Simulation summary

r2SCANh gives Cs2ZnGe3S8 (space group P21/c) (remark: it relaxed far from the starting structure) a cell length a of 7.308 angstrom, a lattice parameter b of 17.049 angstrom, a length of lattice vector c of 15.640 angstrom and an angle between the a and c axes of 124.22 deg.
r2SCAN+rVV10 gives amorphous indium tungsten oxide (In0.92W0.08O1.62) (remark: a learned potential made the glass; this method failed its lab check; its conductivities tend to be low) an AF thermal conductivity at 300 K of 0.782 W/m-K and a thermal diffusivity a (T = 300 K) of 0.316 mm²/s.